Computed values

Calculations on Ta2ZnBr2Cl4 (C2/m) with r2SCAN+D3(BJ) yield a mean distance from Br to its 3 nearest neighbours of 2.615 Å and a mean distance from Cl to its 3 nearest neighbours of 2.527 Å.